DFT results

When La$_5$PtAg$_4$ (P4/mmm) is calculated with r2SCAN, the resistivity times mean free path along worst axis is 18.8 ×10⁻¹⁶ Ω m².
When Hf$_2$ZrIr$_2$CuAl$_3$ (Amm2) is calculated with r2SCAN, the resistivity times mean free path along worst axis is 123 ×10⁻¹⁶ Ω m².
When CaCo$_6$Sb$_4$ (P$\bar{6}$m2) is calculated with r2SCAN, the resistivity times mean free path along worst axis is 33.6 ×10⁻¹⁶ Ω m² and the spin polarisation of current is 73 %.
When Pd$_2$AgAu$_9$ (P4/mmm) is calculated with r2SCAN, the resistivity times mean free path along worst axis is 10.9 ×10⁻¹⁶ Ω m².
When NbMnB (Pmma) is calculated with r2SCAN, the resistivity times mean free path along worst axis is 28.6 ×10⁻¹⁶ Ω m² and the spin polarisation of current is 25 %.
When LaPdSb (P63mc) is calculated with r2SCAN+rVV10, the resistivity times mean free path along worst axis is 548 ×10⁻¹⁶ Ω m².
We ran r2SCAN on MgRh$_2$P (Cmcm) and found that its resistivity times mean free path along worst axis is 30.0 ×10⁻¹⁶ Ω m².
When SrMgPd$_2$Zn$_2$ (P$\bar{3}$m1) is calculated with r2SCAN, the resistivity times mean free path along worst axis is 22.3 ×10⁻¹⁶ Ω m².